Computed values

HISS+SOC gives rhombohedral AgGaS2 (silver gallium sulfide) in #166 a computed smallest valence-to-conduction band gap at the same k-point of 1.237 eV. In the lab, AgGaS2 (chalcopyrite, I-42d) shows a band gap of 2.55 eV.
r²SCAN+U predicts that stoiberite (V2Cu5O10) has a Weiss temperature θW of -20 K.
r²SCAN with HSE06 band edges predicts that Se on Zn's site in CdZn4Se5 in R3m (site 3a at 0 0 0.8, in the growth that favours it most) (remark: further charges may be stable) has a formation energy at the VBM for charge state +2 of 1.36 eV, a formation energy at the VBM for charge state +1 of 1.29 eV, a formation energy at the VBM for charge state 0 of 1.61 eV, a formation energy at the VBM for charge state -1 of 3.19 eV and a formation energy at the VBM for charge state -2 of 4.76 eV.
DFT (r2SCAN) gives tetragonal Be2SeS in #115 a highest electromechanical coupling k² in the thickness-shear mode of 1.3 %, a largest thin-film piezoelectric coefficient e31,f of 0.26 C/m² and a largest piezoelectric energy harvesting (PEH) figure of merit of 1.1 GPa.
DFT (r2SCAN) predicts that orthorhombic AlZn3Ti4 in #47 has a volume per atom of 15.6 Å³/atom.
DFT (r2SCAN) gives monoclinic TiCuKSeS2 in #11 a fraction of incident sunlight absorbed by an opaque specimen of 69 %, a VLT (10 nm film) of 49 %, a hyperbolic spectral bandwidth Δ(ħω) of 0.00 eV and an average interband contribution to Im(ε) in the 800–2500 nm range of 3.0.
DFT (r2SCAN) gives monoclinic SmKP2S6 in #4 (remark: signs depend on the cell's orientation) a d22 coefficient for second-harmonic generation of -6.19 pm/V, a d16 coefficient for second-harmonic generation of -1.74 pm/V, a d14 coefficient for second-harmonic generation of 0.85 pm/V and a d23 coefficient for second-harmonic generation of 0.69 pm/V.
r²SCAN and HSE06 gives orthorhombic RuZnLaSr3O8 in #38 (remark: has imaginary modes) an ε_inf of 4.53, a n of 2.13, an optical birefringence of 0.037, a reflectivity below the band gap of 0.130, an electronic polarizability of 25.0 Å³ per formula unit and a maximum polar-mode LO frequency ωLO of 771 1/cm.
hybrid DFT (HSE06) gives a Sc-on-Cu antisite in orthorhombic HfScCuS4 in #74 (remark: further charges may be stable) an ε(+2/+1) − Ev of 0.87 eV, an Ec − ε(+2/+1) of 0.03 eV, an ε(+1/0) − Ev of 0.90 eV and an Ec − ε(+1/0) of 0.00 eV.
r²SCAN+rVV10 predicts that monoclinic C12H10Li2N4O10 in #11 has a H 1s electron count per atom (filled states) of 0.5 and a DOS-weighted average of E − E_VBM over occupied H 1s states of -6.49 eV.
hybrid DFT (HSE06) predicts that trigonal Al4In2AsSb5 in #156 has a formation energy per atom of -0.28 eV/atom.
DFT (r2SCAN) predicts that Cr23C6-type Co23B6 has a density ρ of 8.49 g/cm3, a cohesive energy per atom of 5.09 eV/atom and a density of states at the Fermi level of 0.76 per eV per atom.
r²SCAN+rVV10 predicts that a-In0.56Al0.24Zn0.2O1.4 (remark: a learned potential made the glass) has a density ρ of 5.91 g/cm3.
hybrid DFT (HSE06) predicts that rhombohedral V3C2 in #167 has a lowest optical phonon frequency at Γ (imaginary shown as negative) of 151.1 1/cm.
r²SCAN with HSE06 band edges gives a La substitutional on Ba in cubic MoMgBa2O6 in #225 (remark: further charges may be stable) a 300 K emission peak width (FWHM) for capture of a VBM hole by the 0 charge state of 0.63 eV.
hybrid DFT (HSE06) gives triclinic Mn4CaSi5O15 (01-1) in #2 (outermost layer a half-occupied layer of O, subsurface Mn (out of MnO), O (out of MnO), a half-occupied layer of O and Si, from the bulk band edges) a CBM depth below vacuum of 2.23 eV.